r2SCAN gives orthorhombic Ti₃Nb₃Si₄ (Amm2, #38) an unscreened Drude plasma energy of 2.87 eV, a lowest of the three principal unscreened plasma energies of 2.30 eV, a lowest-energy plasmon of 19.43 eV, a solar absorptance of an opaque sample of 45 %, a fraction of daylight transmitted by a 10-nm-thick film of 26 % and a width of the photon-energy range with hyperbolic dispersion of 0.00 eV.
r2SCAN predicts that tetragonal ordered CaNi₂Sn₀.₅Ge₁.₅ (P-4m2, #115) has an unscreened Drude plasma energy of 4.69 eV, a lowest of the three principal unscreened plasma energies of 3.30 eV, a lowest-energy plasmon of 15.27 eV, a quasi-static Q_LSPR (−ε1/ε2) at 633 nm of 0.67, a solar absorptance of an opaque sample of 37 % and a fraction of daylight transmitted by a 10-nm-thick film of 41 %.
r2SCAN predicts that Ba2Zn4Sn3Ge (P-4m2) has an unscreened Drude plasma energy of 4.62 eV, a lowest of the three principal unscreened plasma energies of 2.29 eV, a lowest-energy plasmon of 11.54 eV, a solar absorptance of an opaque sample of 43 %, a fraction of daylight transmitted by a 10-nm-thick film of 18 % and a width of the photon-energy range with hyperbolic dispersion of 0.31 eV.
r2SCAN predicts that trigonal ScZrPd₂Zn₂ (P-3m1, #164) has an unscreened Drude plasma energy of 4.34 eV, a lowest of the three principal unscreened plasma energies of 4.20 eV, a lowest-energy plasmon of 12.25 eV, a quasi-static Q_LSPR (−ε1/ε2) at 633 nm of 0.22, a solar absorptance of an opaque sample of 37 % and a fraction of daylight transmitted by a 10-nm-thick film of 26 %.
r2SCAN predicts that Y2Cu2In (P4/mbm) has an unscreened Drude plasma energy of 4.01 eV, a lowest of the three principal unscreened plasma energies of 3.35 eV, a lowest-energy plasmon of 13.09 eV, a quasi-static Q_LSPR (−ε1/ε2) at 633 nm of 0.23, a solar absorptance of an opaque sample of 41 % and a fraction of daylight transmitted by a 10-nm-thick film of 34 %.
r2SCAN gives tetragonal Ca₂YPt (P4mm, #99) an unscreened Drude plasma energy of 3.65 eV, a lowest of the three principal unscreened plasma energies of 3.54 eV, a lowest-energy plasmon of 9.97 eV, a quasi-static Q_LSPR (−ε1/ε2) at 633 nm of 1.0, a solar absorptance of an opaque sample of 36 % and a fraction of daylight transmitted by a 10-nm-thick film of 49 %.
r2SCAN gives tetragonal CoAgAl₂ (P4/mmm, #123) an unscreened Drude plasma energy of 5.72 eV, a lowest of the three principal unscreened plasma energies of 4.62 eV, a lowest-energy plasmon of 16.83 eV, a solar absorptance of an opaque sample of 43 %, a fraction of daylight transmitted by a 10-nm-thick film of 29 % and a width of the photon-energy range with hyperbolic dispersion of 0.00 eV.
r2SCAN predicts that tetragonal CaZn₃Al (I4mm, #107) has an unscreened Drude plasma energy of 6.86 eV, a lowest of the three principal unscreened plasma energies of 6.65 eV, a lowest-energy plasmon of 12.12 eV, a quasi-static Q_LSPR (−ε1/ε2) at 633 nm of 0.70, a solar absorptance of an opaque sample of 29 % and a fraction of daylight transmitted by a 10-nm-thick film of 30 %.
r2SCAN predicts that Chevrel-phase ErMo₆Se₈ has an unscreened Drude plasma energy of 1.26 eV, a lowest of the three principal unscreened plasma energies of 0.83 eV, a lowest-energy plasmon of 21.26 eV, a solar absorptance of an opaque sample of 60 %, a fraction of daylight transmitted by a 10-nm-thick film of 26 % and a width of the photon-energy range with hyperbolic dispersion of 0.00 eV.
r2SCAN predicts that tetragonal FeRuRh₂ (I4/mmm, #139) has an unscreened Drude plasma energy of 3.98 eV, a lowest of the three principal unscreened plasma energies of 3.58 eV, a lowest-energy plasmon of 9.25 eV, a quasi-static Q_LSPR (−ε1/ε2) at 633 nm of 0.55, a solar absorptance of an opaque sample of 25 % and a fraction of daylight transmitted by a 10-nm-thick film of 8 %.
r2SCAN gives hexagonal Nb₆CoAs₂ (P-62m, #189) an unscreened Drude plasma energy of 3.14 eV, a lowest of the three principal unscreened plasma energies of 3.00 eV, a lowest-energy plasmon of 20.57 eV, a solar absorptance of an opaque sample of 40 %, a fraction of daylight transmitted by a 10-nm-thick film of 19 % and a width of the photon-energy range with hyperbolic dispersion of 0.00 eV.
r2SCAN+rVV10 predicts that monoclinic BaPdAuBi₂ (P2₁/m, #11) has an unscreened Drude plasma energy of 3.64 eV, a lowest of the three principal unscreened plasma energies of 2.67 eV, a lowest-energy plasmon of 10.79 eV, a solar absorptance of an opaque sample of 45 %, a fraction of daylight transmitted by a 10-nm-thick film of 31 % and a width of the photon-energy range with hyperbolic dispersion of 0.00 eV.
r2SCAN+rVV10 predicts that trigonal InSnSb (P3m1, #156) has an unscreened Drude plasma energy of 6.30 eV, a lowest of the three principal unscreened plasma energies of 6.17 eV, a lowest-energy plasmon of 13.56 eV, a quasi-static Q_LSPR (−ε1/ε2) at 633 nm of 1.1, a solar absorptance of an opaque sample of 21 % and a fraction of daylight transmitted by a 10-nm-thick film of 13 %.
r2SCAN gives orthorhombic SrPdSn₂ (Cmcm, #63) an unscreened Drude plasma energy of 4.75 eV, a lowest of the three principal unscreened plasma energies of 3.90 eV, a lowest-energy plasmon of 11.78 eV, a quasi-static Q_LSPR (−ε1/ε2) at 633 nm of 0.15, a solar absorptance of an opaque sample of 45 % and a fraction of daylight transmitted by a 10-nm-thick film of 38 %.
r2SCAN predicts that tetragonal Zr₂Rh₅ZnB₂ (P4/mbm, #127) has an unscreened Drude plasma energy of 3.04 eV, a lowest of the three principal unscreened plasma energies of 1.13 eV, a lowest-energy plasmon of 13.78 eV, a solar absorptance of an opaque sample of 44 %, a fraction of daylight transmitted by a 10-nm-thick film of 23 % and a width of the photon-energy range with hyperbolic dispersion of 0.18 eV.
r2SCAN gives CaMgIn5 (P4/mmm) an unscreened Drude plasma energy of 6.16 eV, a lowest of the three principal unscreened plasma energies of 5.91 eV, a lowest-energy plasmon of 11.24 eV, a quasi-static Q_LSPR (−ε1/ε2) at 633 nm of 1.5, a solar absorptance of an opaque sample of 19 % and a fraction of daylight transmitted by a 10-nm-thick film of 24 %.
r2SCAN predicts that tetragonal YRh₄CuGa₂ (P4/mmm, #123) has an unscreened Drude plasma energy of 3.69 eV, a lowest of the three principal unscreened plasma energies of 3.24 eV, a lowest-energy plasmon of 13.75 eV, a solar absorptance of an opaque sample of 46 %, a fraction of daylight transmitted by a 10-nm-thick film of 19 % and a width of the photon-energy range with hyperbolic dispersion of 0.00 eV.
r2SCAN gives Ba4Sn5Ge2 (P2/m) an unscreened Drude plasma energy of 2.54 eV, a lowest of the three principal unscreened plasma energies of 2.38 eV, a lowest-energy plasmon of 10.66 eV, a quasi-static Q_LSPR (−ε1/ε2) at 633 nm of 0.05, a solar absorptance of an opaque sample of 50 % and a fraction of daylight transmitted by a 10-nm-thick film of 33 %.
r2SCAN gives YPdCuSn (F-43m) an unscreened Drude plasma energy of 4.56 eV, a lowest-energy plasmon of 13.41 eV, a quasi-static Q_LSPR (−ε1/ε2) at 633 nm of 0.34, a solar absorptance of an opaque sample of 44 %, a fraction of daylight transmitted by a 10-nm-thick film of 30 % and a mean ε2 over 800–2500 nm (interband only, no Drude term) of 19.
r2SCAN predicts that hexagonal Sc₃Zr₃FeSb₂ (P-62m, #189) has an unscreened Drude plasma energy of 2.13 eV, a lowest of the three principal unscreened plasma energies of 1.59 eV, a lowest-energy plasmon of 15.87 eV, a solar absorptance of an opaque sample of 49 %, a fraction of daylight transmitted by a 10-nm-thick film of 32 % and a width of the photon-energy range with hyperbolic dispersion of 0.00 eV.
r2SCAN predicts that La2Mg3Pd2 (C2/m) has an unscreened Drude plasma energy of 3.41 eV, a lowest of the three principal unscreened plasma energies of 2.52 eV, a lowest-energy plasmon of 10.70 eV, a quasi-static Q_LSPR (−ε1/ε2) at 633 nm of 0.43, a solar absorptance of an opaque sample of 38 % and a fraction of daylight transmitted by a 10-nm-thick film of 28 %.
r2SCAN gives monoclinic La₂PdGe (P2₁/m, #11) an unscreened Drude plasma energy of 1.80 eV, a lowest of the three principal unscreened plasma energies of 1.33 eV, a lowest-energy plasmon of 11.95 eV, a solar absorptance of an opaque sample of 50 %, a fraction of daylight transmitted by a 10-nm-thick film of 29 % and a width of the photon-energy range with hyperbolic dispersion of 0.00 eV.
r2SCAN predicts that monoclinic Y₂Cu₃Zn (Cm, #8) has an unscreened Drude plasma energy of 4.02 eV, a lowest of the three principal unscreened plasma energies of 3.25 eV, a lowest-energy plasmon of 12.83 eV, a quasi-static Q_LSPR (−ε1/ε2) at 633 nm of 0.81, a solar absorptance of an opaque sample of 33 % and a fraction of daylight transmitted by a 10-nm-thick film of 37 %.
r2SCAN predicts that tetragonal SrIr₂Al₂ (P4/nmm, #129) has an unscreened Drude plasma energy of 3.88 eV, a lowest of the three principal unscreened plasma energies of 2.54 eV, a lowest-energy plasmon of 16.06 eV, a solar absorptance of an opaque sample of 42 %, a fraction of daylight transmitted by a 10-nm-thick film of 21 % and a width of the photon-energy range with hyperbolic dispersion of 0.00 eV.
r2SCAN gives tetragonal SrPtIn₅ (P4/mmm, #123) an unscreened Drude plasma energy of 5.40 eV, a lowest of the three principal unscreened plasma energies of 4.98 eV, a lowest-energy plasmon of 11.59 eV, a quasi-static Q_LSPR (−ε1/ε2) at 633 nm of 0.73, a solar absorptance of an opaque sample of 30 % and a fraction of daylight transmitted by a 10-nm-thick film of 22 %.
r2SCAN predicts that monoclinic W₃Al₂GeSi₃ (C2, #5) has an unscreened Drude plasma energy of 2.85 eV, a lowest of the three principal unscreened plasma energies of 2.33 eV, a lowest-energy plasmon of 21.37 eV, a solar absorptance of an opaque sample of 55 %, a fraction of daylight transmitted by a 10-nm-thick film of 21 % and a width of the photon-energy range with hyperbolic dispersion of 0.00 eV.
r2SCAN gives cubic CrMnRuSi (F-43m, #216) an unscreened Drude plasma energy of 3.64 eV, a lowest-energy plasmon of 19.77 eV, a solar absorptance of an opaque sample of 52 %, a fraction of daylight transmitted by a 10-nm-thick film of 22 % and a mean ε2 over 800–2500 nm (interband only, no Drude term) of 12.
r2SCAN+rVV10 predicts that trigonal Sr₂YSe₃ (P-3m1, #164) has an unscreened Drude plasma energy of 3.10 eV, a lowest of the three principal unscreened plasma energies of 1.50 eV, a lowest-energy plasmon of 1.67 eV, an interband transition threshold of 0.82 eV, a width of the transparency window above the plasmon of 1.69 eV and a solar absorptance of an opaque sample of 65 %.
r2SCAN predicts that Mg5Ag (P-62m) has an unscreened Drude plasma energy of 6.00 eV, a lowest of the three principal unscreened plasma energies of 5.72 eV, a lowest-energy plasmon of 10.83 eV, a quasi-static Q_LSPR (−ε1/ε2) at 633 nm of 2.0, a solar absorptance of an opaque sample of 17 % and a fraction of daylight transmitted by a 10-nm-thick film of 18 %.
r2SCAN predicts that L21 Pd₂TiIn has an unscreened Drude plasma energy of 3.90 eV, a lowest-energy plasmon of 12.33 eV, a solar absorptance of an opaque sample of 46 %, a fraction of daylight transmitted by a 10-nm-thick film of 25 % and a mean ε2 over 800–2500 nm (interband only, no Drude term) of 31.
r2SCAN gives hexagonal MgNi₆Ge₆ (P6/mmm, #191) an unscreened Drude plasma energy of 3.95 eV, a lowest of the three principal unscreened plasma energies of 3.12 eV, a lowest-energy plasmon of 18.19 eV, a quasi-static Q_LSPR (−ε1/ε2) at 633 nm of 0.05, a solar absorptance of an opaque sample of 43 % and a fraction of daylight transmitted by a 10-nm-thick film of 26 %.
r2SCAN gives cubic CaYMgZn (F-43m, #216) an unscreened Drude plasma energy of 4.38 eV, a lowest-energy plasmon of 11.19 eV, a quasi-static Q_LSPR (−ε1/ε2) at 633 nm of 0.10, a solar absorptance of an opaque sample of 42 %, a fraction of daylight transmitted by a 10-nm-thick film of 34 % and a mean ε2 over 800–2500 nm (interband only, no Drude term) of 23.